r2SCAN predicts that rhombohedral As2 Hf1 Sr1 in R3̄m, #166 has a modulus of rigidity (G) of 50.7 GPa, an elastic modulus (E) of 124 GPa, a Poisson's ratio σ of 0.22, a D_calc of 7.01 g/cm3, a bulk modulus under hydrostatic loading of 74.3 GPa and a universal anisotropy factor AU of 0.70.